PET-OMAD-S (machine-learned potential) gives monoclinic La$_5$YAs$_6$ (#12) a cell volume of 676.7 Å³ and a number of atoms in the cell of 24. r2SCAN+rVV10 predicts that monoclinic zinc pyroarsenate (#15) has a cell volume of 530.6 Å³ and a number of formula units Z of 4. r2SCAN+rVV10 gives trigonal Ta$_3$SeBr$_4$Cl$_3$ (#156) a cell volume (Z = 1) of 269.2 Å³ and a volume per atom of 24.47 Å³. optB88-vdW gives rhombohedral TlGaSeTe (#160) a cell volume (hexagonal axes) of 380.2 Å³ and a number of formula units Z of 3. r2SCAN+SOC gives tetragonal Ir$_2$InGa (#123) a cell volume of 61.26 Å³, a number of formula units Z of 1 and a volume per atom of 15.32 Å³. MACE-MPA-0 (machine-learned potential) predicts that Sr2ZrTiO6 (P4/mmm) has a cell volume of 134.9 Å³, a number of formula units Z of 1 and a volume per atom of 13.49 Å³. r2SCAN+U gives orthorhombic manganese dioxide (#65) a cell volume of 1334 Å³ and a number of formula units Z of 46. r²SCAN predicts that trigonal LuYCo$_4$ (#164) has a cell volume of 182.5 Å³ and a number of formula units Z of 2. r²SCAN predicts that triclinic Ir$_4$P$_3$N$_5$ (#1) has a cell volume of 136.8 Å³ and a number of formula units Z of 1. PBEsol gives tetragonal Lu$_3$Ru$_2$Ni (#123) a cell volume of 105.3 Å³, a number of atoms in the cell of 6 and a volume per atom of 17.54 Å³. PET-MAD-S 1.6 (machine-learned potential) predicts that tetragonal potassium yttrium tetrafluoride (#123) has a cell volume of 91.25 Å³ and a number of formula units Z of 1. PET-OMat-S (machine-learned potential) gives spinel CdY$_2$Se$_4$ a cell volume of 1645 Å³ and a number of atoms in the cell of 56.